DFT results

intermetallic BaSr$_3$Pd (P$\bar{1}$) by r²SCAN+rVV10 => E$_{exf}$ (unrelaxed layer) 51.4 meV Å⁻², bulk interlayer spacing 7.56 Å, closest interlayer contact distance 4.40 Å